Computed values

HSE06 hybrid DFT predicts that ZrSiSe4 in I41/amd, No. 141 has a cell volume V of 593.4 Å³ and a number of atoms in the cell of 24.
PET-OMAD-S (machine-learned potential) gives NaAlAsH in P63mc, No. 186 a volume of the unit cell of 148.1 Å³ and a number of atoms in the cell of 8.
r2SCAN+rVV10 gives C8H16CdCl4N6O2 in P-1, No. 2 a unit cell volume (Z = 2) of 816.2 Å³.
SevenNet-0+D3(BJ) (machine-learned potential) predicts that Hg4SeTe3 in P-43m, No. 215 has a volume of the conventional unit cell of 271.3 Å³, a number of formula units Z of 1 and a volume per atom of 33.91 Å³.
r2SCAN meta-GGA predicts that Ho2RhCu2 in P4/mbm, No. 127 has a unit-cell volume (Z = 2) of 184.8 Å³.
vdW-DF3-opt2 predicts that alpha-CdSO4 in Pmn21 has a unit cell volume of 146.9 Å³, a number of atoms in the cell of 12 and a volume per atom of 12.24 Å³.
r2SCAN meta-GGA predicts that Ca3Rh4Sn2 in C2/m, No. 12 has a cell volume (18 atoms) of 394.2 Å³.
r2SCAN+D4 gives zinc-blende GaAs in F-43m a unit cell volume (8 atoms) of 179.7 Å³.